First-principles data

With hybrid DFT (HSE06), we obtain for NaHSe (P2_1/m) a cell volume (6 atoms) of 118.1 Å³ and a volume per atom of 19.69 Å³.

With DFT-PBE, we obtain for NpPdSn (P-62m) a cell volume of 203.4 Å³, a number of atoms in the cell of 9 and a volume per atom of 22.60 Å³.

With r²SCAN+rVV10, we obtain for Ga3CrTe6 (P2/c) a cell volume of 1195 Å³ and a number of formula units Z of 4.

Calculations on Ti2RuAl5 (P4/mmm) with DFT-PBEsol yield a cell volume of 120.9 Å³ and a number of atoms in the cell of 8.

With r²SCAN+D3(BJ), we obtain for In4Se3S (R3m) a cell volume (hexagonal axes) of 689.6 Å³, a number of atoms in the cell of 24 and a volume per atom of 28.73 Å³.

With WC, we obtain for Li4AsH (I4_1/a) a cell volume (Z = 4) of 359.9 Å³.

With hybrid DFT (HSE06), we obtain for cubic Laves phase NpIr2 a cell volume of 433.6 Å³ and a number of formula units Z of 8.

With N12, we obtain for Ag3CuF8 (R-3m) a cell volume (hexagonal axes, Z = 3) of 450.3 Å³ and a volume per atom of 12.51 Å³.

Calculations on DyBO3 (Pnma) with DFT (r2SCAN) yield a cell volume of 212.6 Å³ and a number of formula units Z of 4.

Calculations on Li2PoO3 (C2/m) with DFT (r2SCAN) yield a cell volume (Z = 4) of 281.8 Å³ and a volume per atom of 11.74 Å³.

Calculations on L12 TaCo3 with PW91 yield a cell volume of 47.82 Å³ and a number of atoms in the cell of 4.

With PBEsol+D3(BJ), we obtain for Bi4Sb2Se3 (P-3m1) a cell volume of 251.9 Å³ and a number of atoms in the cell of 9.

Calculations on W2Ta (I4/mmm) with DFT (r2SCAN) yield a cell volume (6 atoms) of 98.85 Å³.

Calculations on thortveitite-type In2Ge2O7 (C2/m) with DFT (LDA) yield a cell volume of 282.0 Å³, a number of atoms in the cell of 22 and a volume per atom of 12.82 Å³.

Calculations on Cs4BeP2 (R-3m) with MS2 yield a cell volume (hexagonal axes) of 851.2 Å³ and a number of formula units Z of 3.

Calculations on KAlGe (P-6m2) with MACE-MPA-0 (machine-learned potential) yield a cell volume of 86.88 Å³, a number of formula units Z of 1 and a volume per atom of 28.96 Å³.